First-principles data

| compound | symmetry | theory | theoretical offset of the absorption onset above the band gap [eV] | photon energy hν at the 10 per micron onset of direct absorption [eV] | 589 nm absorption coefficient due to k-conserving transitions [per μm] | maximum theoretical PV efficiency for a 0.5-micrometer-thick absorber (direct absorption only) [%] |
|---|---|---|---|---|---|---|
| BaYAuTe2S | Cmcm | r²SCAN+rVV10 shifted to the HSE06 gap | 0.73 | 2.67 | 1.7 | 13.9 |